Simulation summary

- Ru3Ba6O12Cl2 (P-3m1): r2SCAN net magnetic moment 0.00 μB/formula unit
- PdLaCa2 (Pnma): r2SCAN net magnetic moment 0.61 μB/formula unit
- PtAg2O3 (C2/m): HSE06 net magnetic moment 0.00 μB/formula unit
- La2Fe2Ni15 (R-3m): r2SCAN net magnetic moment 13.34 μB/formula unit
- Co3Zn (P-6m2): HSE12 (remark: another spin order may be lower) net magnetic moment 5.63 μB/formula unit
- Hf2(CN2)N2 (Immm): r2SCAN net magnetic moment 0.00 μB/formula unit
- Fe4ReV (F-43m): PBEsol (remark: another spin order may be lower) net magnetic moment 3.45 μB/formula unit
- Cu(NO3)2 (P-1): r²SCAN+rVV10 net magnetic moment 1.00 μB/formula unit
- Sc2CO (I4_1/amd): HSE06+D3 net magnetic moment 0.00 μB/formula unit
- AlNdSrGeO6 (R3): r2SCAN (remark: 4f moments left out) net magnetic moment 0.00 μB/formula unit
- A15 AlNb3: LAK net magnetic moment 1.17 μB/formula unit
- ZrMgF6 (R-3): r²SCAN0 net magnetic moment 0.00 μB/formula unit